Computed values

- SrOsFeSe6 in P-31m: PBEsol+DMFT (remark: not the ground state) quasiparticle mass enhancement 1.917